First-principles data

Calculations on HfVRu<sub>2</sub> (space group Fm-3m, no. 225) with DFT (r2SCAN) yield an ε<sub>2</sub> at 3 eV excluding the intraband (Drude) term of 25 and an ε<sub>2</sub> at 5 eV excluding the intraband (Drude) term of 12.